Q: What does r²SCAN give for BaCoO2 (Cmme) (-0.75% biaxial strain in the (010) plane) (remark: doubtful: the run may have ended in a false, metastable or unconverged electronic or spin state)?
A: The DOS near EF (about ±0.4 eV) is 0.652 states/eV per atom and the maximum local spin moment is 2.315 Bohr magnetons.

Q: What does r²SCAN give for a Pb_Al center in MnAlSi (P4/nmm) (1 in 8)?
A: The DOS near EF (about ±0.4 eV) is 0.378 states/eV per atom, the DOS spin polarization near EF is 21.43 %, the net spin magnetisation per cell is 18.23 Bohr magnetons and the maximum local spin moment is 2.536 Bohr magnetons.